Calculated properties

| Formula | Space group | Method | Result |
|---|---|---|---|
| Ca12Cu6Ga | Im-3 | DFT-r2SCAN | average Bader charge of Ca 1.19 e; average Bader charge of Cu -1.70 e; average Bader charge of Ga -2.92 e |
| NiPd4Cu4 | I4/mmm | DFT-r2SCAN | EFG tensor eigenvalue Vzz for Ni -4.81 ×10²¹ V/m²; Ni quadrupolar asymmetry parameter ηQ 0.00; size of the Ni NMR quadrupolar coupling CQ 18.9 MHz; highest NQR transition frequency for Ni 9.43 MHz; EFG tensor eigenvalue Vzz for Pd 3.12 ×10²¹ V/m²; Pd quadrupolar asymmetry parameter ηQ 0.65 |